DFT results

Calculations on Ba2NbN3 (space group C2/c) with r2SCAN meta-GGA yield a volume of the conventional unit cell (Z = 8) of 968.6 Å³ and a volume per atom of 20.18 Å³. Calculations on CoS (space group P42/mmc) with r2SCAN meta-GGA yield a volume of the conventional unit cell of 65.60 Å³ and a number of atoms in the cell of 4.